At the PBEsol level, Ni6CoFe (Cmcm, orthorhombic) shows a density of states within about 0.4 eV of the Fermi level of 1.101 states/eV per atom, a spin polarisation near the Fermi level of -64.99 %, a largest spin moment on one atom of 2.816 μB and an energy of mixing from CoNi3 and FeNi3 in the I4/mmm structure of 2.947 meV/atom. According to MS1, a neutral Pd interstitial in Zr2Pt3PdSi4 (P-4m2) (40-atom cell) has a density of states within about 0.4 eV of the Fermi level of 0.393 states/eV per atom. According to SCAN, Pt2MgSi2 (Cmcm, orthorhombic) has a density of states within about 0.4 eV of the Fermi level of 0.239 states/eV per atom. According to optPBE-vdW, neutral antisite Ga on the Al sublattice (Ga_Al) (site 2 of 2) in Al2Ga2AsSb3 (P3m1, trigonal) (32-atom cell) has a density of states within about 0.4 eV of the Fermi level of 0.049 states/eV per atom. According to rev-vdW-DF2, Pt4S3Se3Te2 (Cm, monoclinic) (+3.6% shear strain between [100] and [010]) has a density of states within about 0.4 eV of the Fermi level of 0.360 states/eV per atom, an energy relative to the unstrained cell of 4.127 meV/atom and a shear stress of 1.765 GPa. At the r2SCAN+rVV10 level, PbAl (P4/mmm, tetragonal) (remark: doubtful) shows a density of states within about 0.4 eV of the Fermi level of 0.511 states/eV per atom. According to optB88-vdW, ZrFe4P2 (P42/mnm) has a density of states within about 0.4 eV of the Fermi level of 0.927 states/eV per atom, a spin polarisation near the Fermi level of -7.72 % and a largest spin moment on one atom of 1.567 μB. At the AM05 level, Ir2HgO6 (P-31m) shows a density of states within about 0.4 eV of the Fermi level of 0.731 states/eV per atom and a largest spin moment on one atom of 0.000 μB. At the AM05 level, V3TaHf2N6 (R32, rhombohedral) (on the lattice of Hf2TaNb3N6) shows a density of states within about 0.4 eV of the Fermi level of 0.498 states/eV per atom. At the revTPSS level, SnPd5 (Pmmn, orthorhombic) (on the lattice of Pd5Al) shows a density of states within about 0.4 eV of the Fermi level of 0.695 states/eV per atom. According to r2SCAN+rVV10, SiGe2P4 (Fd-3m) has a density of states within about 0.4 eV of the Fermi level of 0.437 states/eV per atom and an energy of mixing from Ge3P4 and Si3P4 in the Fd-3m structure of 44.38 meV/atom. According to r2SCAN+SOC, Nb at the Ta position (Nb_Ta) in TaZrHfSi6 (P2, monoclinic) (1 in 4) has a density of states within about 0.4 eV of the Fermi level of 0.264 states/eV per atom. According to OFR2, a neutral Ta vacancy (site 3 of 3) in HfTa3N6 (P21/m) (40-atom cell) has a density of states within about 0.4 eV of the Fermi level of 0.129 states/eV per atom. At the PBEsol level, Zn2Mg3 (C2/m, monoclinic) shows a density of states within about 0.4 eV of the Fermi level of 0.309 states/eV per atom. At the vdW-DF-C09 level, Cu2BaSi (R-3m, rhombohedral) shows a density of states within about 0.4 eV of the Fermi level of 0.444 states/eV per atom. According to LDA, hcp Ta (P63/mmc) has a density of states within about 0.4 eV of the Fermi level of 1.232 states/eV per atom. At the TASK level, orthorhombic NiTiSi (Pnma, orthorhombic) shows a density of states within about 0.4 eV of the Fermi level of 0.427 states/eV per atom. At the rVV10 level, AlGa3Sn4S4 (Pm) (at 4.5 GPa) (remark: doubtful: the cells may differ in a second way, such as a distortion that only some of them made, so their differences needn't come from the stated change) shows a density of states within about 0.4 eV of the Fermi level of 0.278 states/eV per atom. According to r2SCAN+SOC, Sc substituting for Ru in B2 RuAl (Pm-3m) (1 in 16) has a density of states within about 0.4 eV of the Fermi level of 0.718 states/eV per atom. At the PBEsol level, a neutral vacancy on the Se sublattice (V_Se) (next to 3 Li, 2 Mn and 1 Sc) in MnScLi2Se4 (P2/m, monoclinic) (32-atom cell) shows a density of states within about 0.4 eV of the Fermi level of 0.188 states/eV per atom, a spin polarisation near the Fermi level of 68.13 %, a net spin moment of the cell of 18 μB and a largest spin moment on one atom of 4.150 μB. At the rVV10 level, Nb3SeO8 (C2/m, monoclinic) shows a density of states within about 0.4 eV of the Fermi level of 0.616 states/eV per atom. At the PBEsol level, β-MoGe2 (I4/mmm, tetragonal) shows a density of states within about 0.4 eV of the Fermi level of 0.259 states/eV per atom. At the HSE06 level, PtRhScMg (P-42m, tetragonal) shows a density of states within about 0.4 eV of the Fermi level of 0.272 states/eV per atom. At the r2SCAN+rVV10 level, CoPtZn2 (P4/mmm) shows a density of states within about 0.4 eV of the Fermi level of 0.288 states/eV per atom, a spin polarisation near the Fermi level of -16.36 % and a largest spin moment on one atom of 1.681 μB.